Compound	Symmetry	Method	Result
triclinic Ba$_{3}$As$_{2}$O$_{6}$	P$\bar{1}$	DFT (r2SCAN)	crystal density 5.26 g/cm^3; energy above the convex hull of competing phases -39 meV atom⁻¹; atomization energy per atom 5.08 eV/atom
monoclinic Ce$_{2}$SbS$_{5}$Br	P2$_{1}$/c	DFT (r2SCAN)	main component V$_{zz}$ of the EFG tensor at Sb -25.9 ×10²¹ V/m²; EFG asymmetry parameter η at the Sb site 0.31; absolute value of eQV_zz/h at the antimony nucleus 340 MHz; highest Sb NQR frequency 100 MHz; main component V$_{zz}$ of the EFG tensor at Br -2.49 ×10²¹ V/m²; EFG asymmetry parameter η at the Br site 0.47